{"formula": "USc2Rb2Se6", "sg": "C2/m", "xc": "r2SCAN+rVV10", "unit cell volume [Å³]": 670.1, "number of atoms in the cell": 22}
{"formula": "Ru4Zr2HfGe2Si2", "sg": "Immm", "xc": "HISS", "unit cell volume (Z = 2) [Å³]": 343.4}
{"formula": "ThAlSbO6", "sg": "P312", "xc": "HSE06", "unit cell volume (Z = 1) [Å³]": 112.3}
{"formula": "VNbB2", "sg": "Amm2", "xc": "PET-OMat-S (machine-learned potential)", "unit cell volume [Å³]": 83.37, "number of atoms in the cell": 8}
{"formula": "FeCo", "sg": "Cmmm", "xc": "PET-OMat-S (machine-learned potential)", "unit cell volume [Å³]": 45.57, "number of formula units Z": 2, "volume per atom [Å³]": 11.39}
{"formula": "VBaNaS4", "sg": "I-4", "xc": "PBE", "unit cell volume [Å³]": 384.9, "number of atoms in the cell": 14, "volume per atom [Å³]": 27.49}
{"formula": "BiGaSr2Sb", "sg": "Pmmn", "xc": "r2SCAN+rVV10", "unit cell volume [Å³]": 334.8, "number of atoms in the cell": 10}
{"formula": "ScLa3O", "sg": "Pm-3m", "xc": "r2SCAN+rVV10", "unit cell volume (5 atoms) [Å³]": 132.8}
{"formula": "Al2InP2As", "sg": "Imm2", "xc": "r2SCAN+SOC", "unit cell volume [Å³]": 275.0, "number of formula units Z": 2}
{"formula": "MoWTaN3", "sg": "R3", "xc": "LAK", "unit cell volume (hexagonal axes) [Å³]": 191.0, "number of atoms in the cell": 18}
{"formula": "Ge2SiN4", "sg": "Cc", "xc": "PET-MAD-S 1.6+D3(BJ) (machine-learned potential)", "unit cell volume [Å³]": 295.4, "number of atoms in the cell": 28}
{"formula": "SnCa3Se4", "sg": "Pm-3m", "xc": "PBEsol", "unit cell volume (8 atoms) [Å³]": 205.3}
{"formula": "Zn3Ni6V2Ta", "sg": "Cmmm", "xc": "r2SCAN", "unit cell volume (24 atoms) [Å³]": 287.9}
{"formula": "La4O4TeS", "sg": "Cmmm", "xc": "r2SCAN", "unit cell volume (Z = 2) [Å³]": 424.9}
{"formula": "Zn2Ge3", "sg": "C2/m", "xc": "HSE12s", "unit cell volume (Z = 2) [Å³]": 180.0}
{"formula": "ZnIr2Ca2Si", "sg": "P4mm", "xc": "PBEsol", "unit cell volume [Å³]": 120.6, "number of atoms in the cell": 6}
{"formula": "Cu", "sg": "Fm-3m", "xc": "PBE", "unit cell volume (4 atoms) [Å³]": 47.75}
{"formula": "Fr3RbAg4", "sg": "Pmmm", "xc": "PET-MAD-S 1.6 (machine-learned potential)", "unit cell volume (Z = 1) [Å³]": 352.2, "volume per atom [Å³]": 44.03}
{"formula": "TlPF6", "sg": "R-3m", "xc": "PET-MAD-S 1.6 (machine-learned potential)", "unit cell volume (hexagonal axes) [Å³]": 354.8, "number of formula units Z": 3}
{"formula": "Sr2PBr", "sg": "R-3m", "xc": "r2SCAN+rVV10", "unit cell volume (hexagonal axes) [Å³]": 376.8, "number of formula units Z": 3}
{"formula": "Ga2Sc2Mg", "sg": "P4/mbm", "xc": "SCAN", "unit cell volume (Z = 2) [Å³]": 197.2}
{"formula": "Ba4NBr4F", "sg": "I222", "xc": "r2SCAN+rVV10", "unit cell volume (20 atoms) [Å³]": 633.0}
{"formula": "Ir4SrSi2", "sg": "P42/mnm", "xc": "r2SCAN", "unit cell volume [Å³]": 226.5, "number of formula units Z": 2, "volume per atom [Å³]": 16.18}
{"formula": "SnZrSrBaO6", "sg": "P4/mmm", "xc": "PBEsol", "unit cell volume (20 atoms) [Å³]": 281.1}